LDA predicts that TaVCN in #123 has a volume of the conventional unit cell (Z = 1) of 38.52 Å³.
r2SCAN predicts that the mercury magnesium selenide HgMgSe2 in #156 has a volume of the conventional unit cell of 223.5 Å³, a number of atoms in the cell of 8 and a volume per atom of 27.93 Å³.